Simulation summary

We ran DFT (PBEsol) on Ge2CdS2Te (P3m1) (remark: without LO-TO splitting) and found that its top optical phonon is 232 cm⁻¹.
When Zr4Al2CN (P-3m1) is calculated with DFT (r2SCAN), the unscreened plasma energy of free electrons is 3.54 eV, the least unscreened plasma energy over polarisations is 3.05 eV, the lowest plasmon is 15.81 eV, the sunlight absorbed by an opaque piece is 48 %, the daylight through a 10 nm film is 26 % and the width of hyperbolic range is 0.00 eV.
We ran DFT (r2SCAN) on oxyvanite (V3O5) (P = 7.5 GPa) and found that its lattice constant a is 9.927 Å, its lattice constant b is 4.930 Å, its lattice constant c is 6.939 Å, its density is 4.912 g/cm³, its mean distance to the nearest neighbour is 1.885 Å and its shortest distance from V to its first shell of neighbours is 1.812 Å. In experiments on V3O5 (low-temperature phase, P2/c) at ambient pressure, the density is 4.72 g/cm³ (298 K, calculated from X-ray cell).
When the (010) face of Ba2IrCuAl4 (Amm2) (Ba2IrCuAl4 termination above Ba2IrCuAl4) is calculated with DFT (r2SCAN), the work function is 3.67 eV.